GeSi2 in C2/m; SevenNet-0 (machine-learned potential); volume of the unit cell (Z = 8): 513.7 Å³
Ba₂CaLaSb₂ in P-4m2; r2SCAN meta-GGA; volume of the unit cell: 231.2 Å³; number of formula units Z: 1
CsCl-type RuGa; DFT (PBE); volume of the unit cell: 27.79 Å³; number of formula units Z: 1; volume per atom: 13.89 Å³
SnGeSi₄ in P3m1; r2SCAN meta-GGA; volume of the unit cell (Z = 1): 136.5 Å³
Mn₃Ge in I4/mmm; PET-OMat-S (machine-learned potential); volume of the unit cell: 97.90 Å³; number of atoms in the cell: 8; volume per atom: 12.24 Å³
Si₂TeS₂ in Cc; r2SCAN+rVV10; volume of the unit cell: 604.2 Å³; number of formula units Z: 4
Ba₂UCoO₆ in Fm-3m; DFT (PBEsol); volume of the unit cell: 565.4 Å³; number of formula units Z: 4
BaMgAlSn₂ in I-4m2; DFT (PBEsol); volume of the unit cell (10 atoms): 275.3 Å³
Co₈H in R-3m; r2SCAN meta-GGA; volume of the unit cell (hexagonal axes, 27 atoms): 267.6 Å³
MgSnAs2 in Ima2; MACE-MPA-0 (machine-learned potential); volume of the unit cell (Z = 4): 567.0 Å³
FrLuSe₂ in R-3m; r2SCAN+rVV10; volume of the unit cell (hexagonal axes): 376.6 Å³; number of atoms in the cell: 12
RuPt in P4/nmm; MACE-MPA-0 (machine-learned potential); volume of the unit cell: 59.23 Å³; number of formula units Z: 2
OsSb₂ (osmium diantimonide) in Pnnm; r2SCAN meta-GGA; volume of the unit cell (6 atoms): 130.1 Å³; volume per atom: 21.68 Å³
Zr₂SiGeO₈ in I-4m2; SevenNet-l3i5+D3(BJ) (machine-learned potential); volume of the unit cell: 278.1 Å³; number of formula units Z: 2
demicheleite-(Cl) (bismuth thiochloride) in Pnma; revPBE (remark: it relaxed far from the starting structure); volume of the unit cell: 441.0 Å³; number of atoms in the cell: 12
Ti₂Cu₃ in I4/mmm; EAM (force field); volume of the unit cell: 142.2 Å³; number of atoms in the cell: 10; volume per atom: 14.22 Å³